Within DFT-PBE, RhSn4 (#166) is found to have a magnetic moment per formula unit of 0.00 μB.
Ti4C2O (C2/m) was studied in DFT-r2SCAN, where its magnetic moment equals 0.00 μB/formula unit.
Within r2SCAN+rVV10, K2CeU2S6 (C2/m) is found to have a magnetic moment of 6.00 μB per formula unit.
Within r2SCAN+rVV10, CaSnAsBr3 (#156) is found to have a net magnetic moment of 0.00 μB per formula unit.
MnNi6Ga (P-6m2) was studied in DFT-r2SCAN (remark: another spin order may be lower), where its magnetic moment equals 6.77 μB per formula unit.
Ag15B16BrO32 (#1) was studied in r2SCANh, where its M_tot equals 0.00 μB per formula unit.
Within DFT-PBEsol, LaPdSb2 (#129) is found to have a net moment per formula unit of 0.00 μB.
Ba24Bi15O60(NO4) (#160) was studied in DFT-r2SCAN, where its net moment equals 0.00 μB/formula unit.
BaSiO3 (P21) was studied in PBE0, where its magnetic moment per formula unit equals 0.00 μB.
Mn2HfWO8 (#65) was studied in HSE12s (remark: other calculations of this phase find no net moment), where its M_tot equals 8.00 μB per formula unit.
Ge15TcTe8Se8 (#1) was studied in DFT-r2SCAN, where its magnetic moment equals 0.00 μB/formula unit.
NdSiC6 (#191) was studied in r2SCAN+rVV10 (remark: 4f moments left out), where its net moment per formula unit equals 0.00 μB.
NaSrP (F-43m) was studied in DFT-r2SCAN, where its magnetic moment per formula unit equals 0.00 μB.
LiScS2 (I41/amd) was studied in DFT-r2SCAN, where its total spin moment per formula unit equals 0.00 μB.
Au2SnF8 (#2) was studied in r2SCAN+rVV10, where its total spin moment equals 0.00 μB per formula unit.
Ca4Ru6O19 (#197) was studied in DFT-r2SCAN, where its M_tot equals 0.00 μB per formula unit.